First-principles data

DFT-r2SCAN predicts that CsNaU2O7 (cesium sodium uranium oxide) (P4/mmm) has a hole mass (in the ab plane) of 1.7 m_e and a hole mass (along c) of 0.74 m_e. r2SCAN+rVV10 predicts that KTl2AuO2 (potassium thallium gold oxide) (Pnnm) has a hole mass (along c) of 1.1 m_e, a hole mass (along b) of 1.4 m_e and a hole mass (along a) of 2.8 m_e. r2SCAN+rVV10 gives Ca3Ce2ThAs6 (calcium cerium thorium arsenide) (C2/m) a hole mass (at 4° from a) of 1.2 m_e, a hole mass (along b) of 1.2 m_e and a hole mass (at 4° from the normal to the ab plane) of 1.3 m_e. r2SCAN+U gives FrZnVF6 (francium zinc vanadium fluoride) (Imma) a hole mass (along c) of 42 m_e and a hole mass (along a) of 47 m_e. DFT-r2SCAN gives TlBi2O4Cl (P4/mmm) a hole mass (in the ab plane) of 0.74 m_e and a hole mass (along c) of 6.8 m_e. DFT-r2SCAN gives Ca6N3Br2F (P-3m1) a hole mass (in the ab plane) of 4.3 m_e and a hole mass (along c) of 48 m_e. r2SCAN+rVV10 gives Na2SrHgBr6 (R3) a hole mass (in the ab plane) of 8.0 m_e and a hole mass (along c) of 7.0 m_e. r2SCAN+rVV10 predicts that KGeBrF2 (P21/m) has a hole mass (along a) of 0.72 m_e, a hole mass (along b) of 4.0 m_e and a hole mass (normal to the ab plane) of 27 m_e. r2SCAN+rVV10 gives PdCs2Br2Cl2 (Cmmm) a hole mass (along c) of 3.7 m_e, a hole mass (along a) of 18 m_e and a hole mass (along b) of 18 m_e.